| crystal | space group | theory | remark | result | measured |
|---|---|---|---|---|---|
| MnV5O12 | C2 | r2SCANh | - | maximum on-site magnetic moment 2.67 μB; saturation magnetization 0.54 T; energetic preference for ferromagnetism over the lowest-lying alternative ordering 7 meV per magnetic atom | - |
| Na3Pd13Si2 | P4/mmm | r2SCAN | the magnetic order is undecided | maximum on-site magnetic moment 0.25 μB; saturation magnetization 0.05 T; magnitude of the spin polarisation of the Fermi-level density of states 28 %; energetic preference for ferromagnetism over the lowest-lying alternative ordering 0.0 meV per magnetic atom | - |
| B4MnSc | Cmmm | r2SCAN | - | maximum on-site magnetic moment 1.75 μB; saturation magnetization 0.00 T; magnitude of the spin polarisation of the Fermi-level density of states 0.00 %; energetic preference for ferromagnetism over the lowest-lying alternative ordering -14 meV per magnetic atom | - |
| Sc12Co6Te | Im-3 | r2SCAN | - | maximum on-site magnetic moment 0.55 μB; saturation magnetization 0.03 T; magnitude of the spin polarisation of the Fermi-level density of states 42 %; energetic preference for ferromagnetism over the lowest-lying alternative ordering 6 meV per magnetic atom | - |
| Al5C6CrNb12 | P-62m | r2SCAN | - | maximum on-site magnetic moment 3.37 μB; saturation magnetization 0.00 T; magnitude of the spin polarisation of the Fermi-level density of states 0.00 %; energetic preference for ferromagnetism over the lowest-lying alternative ordering -36 meV per magnetic atom | - |
| ferrous telluride | Cmme | r2SCAN | - | maximum on-site magnetic moment 3.10 μB; saturation magnetization 0.00 T | FeTe (P4/nmm): ordered moment = 2 μB (for Fe, approximate, slightly off-stoichiometric) |
| FeO5ScTa | P2_1/c | r2SCAN+U | - | maximum on-site magnetic moment 3.40 μB; saturation magnetization 0.00 T; energetic preference for ferromagnetism over the lowest-lying alternative ordering -3 meV per magnetic atom | - |
| Co2InSc6 | Immm | r2SCAN | - | maximum on-site magnetic moment 0.79 μB; saturation magnetization 0.01 T; magnitude of the spin polarisation of the Fermi-level density of states 4 %; energetic preference for ferromagnetism over the lowest-lying alternative ordering 4 meV per magnetic atom | - |
| CoCrP3PdSr | P2_1/m | r2SCAN | - | maximum on-site magnetic moment 2.86 μB; saturation magnetization 0.32 T; magnitude of the spin polarisation of the Fermi-level density of states 55 %; energetic preference for ferromagnetism over the lowest-lying alternative ordering 26.4 meV per magnetic atom | - |
| MnTiTe2 | P-6m2 | r2SCAN | - | maximum on-site magnetic moment 4.36 μB; saturation magnetization 0.00 T; magnitude of the spin polarisation of the Fermi-level density of states 0.00 %; energetic preference for ferromagnetism over the lowest-lying alternative ordering -55 meV per magnetic atom | - |
| CaMnTiN3 | C2/m | r2SCAN+rVV10 | - | maximum on-site magnetic moment 2.88 μB; saturation magnetization 0.00 T; energetic preference for ferromagnetism over the lowest-lying alternative ordering -217 meV per magnetic atom | - |
| BiMoO4 | Pna21 | HSE06 | - | maximum on-site magnetic moment 0.45 μB; saturation magnetization 0.14 T | - |